1. Zr₂P in Pnma: r2SCAN unscreened plasma energy of free electrons 2.64 eV, least unscreened plasma energy over polarisations 2.31 eV, lowest plasmon 18.30 eV, sunlight absorbed by an opaque piece 46 %, daylight through a 10 nm film 26 %, width of hyperbolic range 0.00 eV
2. NbRuPd₂ in Pmma: r2SCAN mean Bader basin volume (Nb) 12.7 Å³, mean Bader basin volume (Ru) 16.9 Å³, mean Bader basin volume (Pd) 15.5 Å³
3. NiCu in I4₁/amd: r2SCAN field gradient Vzz (Ni) 1.09 ×10²¹ V/m², field gradient's asymmetry (Ni) 0.00, quadrupole coupling size (Ni) 4.28 MHz, highest NQR line (Ni) 2.14 MHz, field gradient Vzz (Cu) 0.80 ×10²¹ V/m², field gradient's asymmetry (Cu) 0.00
4. GaAs/AlAs₀.₃₇₅P₀.₄₃₇₅Sb₀.₁₈₇₅ heterojunction on GaAs(110): HSE06 + spin-orbit coupling electron barrier from the first layer into the second -0.095 eV, hole barrier from the first layer into the second 0.388 eV, computed first layer's gap 1.304 eV, computed second layer's gap 1.597 eV
5. ZnFe3O(PO4)3 in P21/m: HSE06 computed band gap 3.3 eV
6. SrIr₂Sb₂ in C2/m: r2SCAN mean Bader basin volume (Sr) 19.4 Å³, mean Bader basin volume (Ir) 24.9 Å³, mean Bader basin volume (Sb) 23.9 Å³
7. CuZn on Ge(110): r2SCAN with HSE06 band edges (remark: this method failed its lab check) electron barrier 0.59 eV, hole barrier 0.06 eV
8. cotunnite HfO2 in Pnma, +1.5% biaxial strain in the (001) plane: HSE06 computed band gap 5.0 eV; vs lab value: unstrained HfO2 (phase not stated): band gap = 5.68 eV (approximate value)
9. K₂B₄O₅(OH)₄ in Pbcn: r2SCAN energy above hull 0.0 meV/atom, cohesive energy 5.33 eV/atom, density 2.19 g/cm³
10. Sc₄IrAg₃ in R3̄m: r2SCAN (remark: metallic, and in good metals electrons carry most of the heat) bulk over shear modulus 2.91, longitudinal sound speed 4.48 km/s, transverse sound speed 2.17 km/s, mean sound speed 2.44 km/s, Debye temperature 273 K, minimum lattice thermal conductivity 0.69 W/(m K)
11. CoTeSe2 in P21/m: r2SCAN+rVV10 states at the Fermi level 0.48 per eV per atom
12. ScAuZn₃ in Imm2: r2SCAN volume 16 Å³ per atom
13. HP-bismuth oxide: r2SCANh computed band gap 2.8 eV; vs lab value: Bi2O3 (phase not stated): band gap = 2.8 eV (n-type electrode)
14. Pd₁₅AgSn₄ in P4/mmm: r2SCAN computed band gap 0.0 eV
15. Ta₆NbAl in Cmmm: r2SCAN states at Fermi level with spin-orbit coupling 1.04 per eV per atom, cohesive energy with spin-orbit coupling 6.95 eV/atom
16. hafnium aluminum zirconium titanium oxide glass (Al/(Hf+Al+Zr+Ti) = 0.26, Zr/(Hf+Al+Zr+Ti) = 0.22, Ti/(Hf+Al+Zr+Ti) = 0.07): r2SCAN+rVV10 (remark: a learned potential made the glass; this method failed its lab check; its conductivities tend to be low) Allen-Feldman thermal conductivity at 300 K 0.920 W/(m K), thermal diffusivity at 300 K 0.359 mm²/s
17. BaIrIn4 in Pmma, holes: r2SCAN + spin-orbit coupling (remark: The undoped crystal's own electrons and holes change the coefficient by 10 μV/K or more up to 10²⁰ per cm³ at 300 K, up to 10²¹ at 600 K and up to 10²¹ at 900 K, and the second set's often at heavier doping and lower temperature too. Those values hang on the overlap, and on giving electrons and holes the same relaxation time. HSE06 gives these bands no gap) Seebeck coefficient at 300 K (doping 1e+18 per cm³) 7 μV/K, Seebeck coefficient at 300 K (doping 1e+19 per cm³) 7 μV/K, Seebeck coefficient at 300 K (doping 1e+20 per cm³) 7 μV/K, Seebeck coefficient at 300 K (doping 1e+21 per cm³) 6 μV/K
18. Re₇MnB₁₆ (001) in Pmma: PET-MAD, on structures that it relaxed and DFT didn't (remark: on (001), next to B and Mn) barrier to splitting adsorbed CO by a learned potential, which relaxed the structures 2.10 eV, transition-state energy for splitting CO by a learned potential, which relaxed the structures -0.58 eV, energy of CO's fragments side by side by a learned potential, which relaxed the structures -0.97 eV
19. scheelite-type strontium tungstate, -1.5% uniaxial strain parallel to [110]: r2SCAN computed band gap 4.8 eV
20. Ba₃Ge₆O₁₂N₂ in P3̄, hole carriers: r2SCAN + spin-orbit coupling Seebeck coefficient at 300 K (doping 1e+18 per cm³) 689 μV/K, Seebeck coefficient at 300 K (doping 1e+19 per cm³) 491 μV/K, Seebeck coefficient at 300 K (doping 1e+20 per cm³) 300 μV/K, Seebeck coefficient at 300 K (doping 1e+21 per cm³) 132 μV/K
21. In6MoO12 in R-3: r2SCAN with HSE06 band edges (remark: only lower bounds) p type limit above valence band 2.29 eV, n type limit below conduction band 0.39 eV
22. Au₂CuAl in P4/mmm: r2SCAN states at the Fermi level 0.25 per eV per atom
23. Y₃Ir₂Pd in P4/mmm: LDA volume 19 Å³ per atom
24. Li₂CdSnS₄ in Pmn2₁: r2SCAN (remark: signs depend on the cell's orientation) Pockels coefficient (r33) 2.27 pm/V, Pockels coefficient (r23) -1.66 pm/V, Pockels coefficient (r51) -1.20 pm/V, Pockels coefficient (r42) -0.95 pm/V, Pockels coefficient (r13) -0.68 pm/V